DFT results

According to r2SCAN, Ta5W4Ru [P4/mmm, tetragonal] has an abs. cross section per particle volume (small sphere in water, 400–700 nm) of 13 μm²/μm³ and an abs. cross section per particle volume (small sphere in water, 700–1350 nm) of 4.2 μm²/μm³.
According to r2SCAN with HSE06 band edges, O-site F (F(O)) in Mg2Te2O7 [Cm, monoclinic] (4b site (0.39, 0.19, 0.68)) has a PL FWHM (300 K, electron capture, initial charge 0) of 0.77 eV.
At the r2SCAN level, Pd8Au2B [Imm2, orthorhombic] shows an ε_1 at 633 nm of -6.3 and an imaginary part of the dielectric function at 633 nm of 19.
At the r2SCAN level, hexalithium disilicate [P-42_1m, tetragonal] shows a static dielectric constant of 8.
At the r2SCAN level, Pb2IrF8 [C2/m, monoclinic] shows a lead electric field gradient (EFG) asymmetry parameter of 0.99.
According to r2SCAN+D3(BJ), C5H3BrN2Se2 [P1, triclinic] (4 GPa) has a direction-averaged hole mass m_h (harmonic mean) of 1.294 m0.
At the r2SCAN+rVV10 level, InBi3Sb6 [R-3m, rhombohedral] shows a plasma frequency along the a axis of 7.55 eV, a plasma frequency along the b axis of 7.55 eV, a plasma frequency ω_p along c of 7.49 eV and a maximum directional plasma frequency ω_p,max of 7.55 eV.
At the PBEsol level, Sc2SeTe [R3m, rhombohedral] shows a θ_D from elastic constants of 332.0 K.
At the HSE03 level, C-site B (B(C)) in V4Au2CN [P-3m1, trigonal] (1/4 substitution) shows an average DOS within approximately ±0.4 eV of the Fermi level of 0.520 states/eV per atom.
According to r2SCAN+SOC, RbKIn2Cl4 [P2/m, monoclinic] has a spin splitting of the valence band of 0.00 meV, a linear-in-k valence-band spin-splitting parameter of 0.00 eV Å, a conduction-band spin splitting of 0.00 meV and a SOC-induced spin-splitting parameter α (conduction band) of 0.00 eV Å.
According to revTPSS, La2ScZrP4 [P2/m, monoclinic] (at the lattice parameters of Y2ScZrP4) has an average DOS within approximately ±0.2 eV of the Fermi level of 0.231 states/eV per atom.
According to AM05, BiTeF [P6_3mc, hexagonal] (biaxial ε_∥ = -1%, (0001) plane) has a strain energy E_s of 1.379 meV/atom and a half-trace of the in-plane stress tensor (compression negative) of -0.798 GPa.